{"compound": "CdMg2O8SnZn4", "space_group": "P1", "method": "PBE+D3", "conventional cell volume [Å³]": 215.2, "number of formula units Z": 1}
{"compound": "GdNi5", "space_group": "P6/mmm", "method": "PET-OMat-S (machine-learned potential)", "unit-cell volume [Å³]": 81.78, "number of formula units Z": 1}
{"compound": "Mg6SSe2Te3", "space_group": "P31m", "method": "PET-MAD-S 1.6 (machine-learned potential)", "conventional cell volume (12 atoms) [Å³]": 349.9}
{"compound": "Ga2N4SiZn", "space_group": "Pmn21", "method": "DFT-HSE06", "cell volume [Å³]": 173.1, "number of atoms in the cell": 16}
{"compound": "RhNi2Cu2Al5", "space_group": "P4mm", "method": "vdW-DF-cx", "unit cell volume (Z = 1) [Å³]": 126.0}
{"compound": "F6HfLiRb", "space_group": "P312", "method": "DFT-HSE06", "volume of the unit cell (Z = 1) [Å³]": 156.5}
{"compound": "C4HfMoSi2", "space_group": "P3m1", "method": "HISS", "unit cell volume [Å³]": 96.85, "number of atoms in the cell": 8}
{"compound": "S4TaTl3", "space_group": "I-43m", "method": "DFT-r2SCAN", "volume of the unit cell (16 atoms) [Å³]": 464.3}
{"compound": "Fe", "space_group": "Fm-3m", "method": "DFT-PBEsol", "remark": "doubtful", "unit cell volume (4 atoms) [Å³]": 40.05}
{"compound": "Ba4Si3Zn", "space_group": "Pmm2", "method": "DFT-r2SCAN", "volume of the unit cell [Å³]": 265.9, "number of atoms in the cell": 8}
{"compound": "InGaN2", "space_group": "Pmc21", "method": "DFT (LDA)", "volume of the unit cell (8 atoms) [Å³]": 104.9}
{"compound": "H6MgO6Si", "space_group": "R3", "method": "r2SCAN+D3", "cell volume V (hexagonal axes) [Å³]": 290.6, "number of atoms in the cell": 42, "volume per atom [Å³]": 6.920}
{"compound": "Ta4NbTiC3", "space_group": "P3m1", "method": "MACE-MPA-0 (machine-learned potential)", "unit cell volume [Å³]": 123.6, "number of atoms in the cell": 9}
{"compound": "P2Se3", "space_group": "P21/c", "method": "r2SCAN+D3(BJ)", "unit cell volume (Z = 4) [Å³]": 503.9, "volume per atom [Å³]": 25.19}
{"compound": "HNa3S3Si", "space_group": "R3m", "method": "DFT-r2SCAN", "cell volume V (hexagonal axes) [Å³]": 519.1, "number of formula units Z": 3}
{"compound": "Cl5Fr4IK2", "space_group": "P-3m1", "method": "DFT-r2SCAN", "unit cell volume [Å³]": 513.1, "number of formula units Z": 1, "volume per atom [Å³]": 42.76}